DFT-PBEsol predicts that Ni2AuCu in C2/m (remark: another spin order may be lower) has a total spin moment per formula unit of 0.80 μB. DFT-r2SCAN predicts that Zr5Ir3Au7 in Cmcm has a magnetic moment of 0.00 μB/formula unit. r2SCAN+D4 predicts that P2NCl7 in R-3 has a total magnetic moment of 0.00 μB per formula unit. DFT-r2SCAN predicts that V2CrMnSi in Cm has a total spin moment of 0.00 μB per formula unit. DFT-r2SCAN predicts that Fe5Co4Al in P4/mmm has a net moment per formula unit of 20.62 μB. HSE06+D3 predicts that Ca2MgH6 in P-3m1 has a net moment of 0.00 μB per formula unit. DFT-r2SCAN predicts that Ti2Zn3Sn in Cmmm (remark: the magnetic order is undecided) has a net moment of 0.00 μB/formula unit. vdW-DF-cx gives HgCrF6 in R-3 (remark: other calculations of this phase find no net moment) a net magnetic moment of 2.0 μB/formula unit. DFT-r2SCAN gives K40Cu7PO16Se8 in Fmm2 a net moment of 0.00 μB/formula unit. DFT-r2SCAN gives Ce3PtZrO9 in Fmmm a magnetic moment per formula unit of 0.00 μB. DFT-r2SCAN predicts that LuCo2Be3 in P6/mmm has a magnetic moment of 0.00 μB/formula unit. DFT-r2SCAN predicts that DyCu4Ga8 in I4/mmm (remark: 4f moments left out) has a magnetic moment per formula unit of 0.00 μB.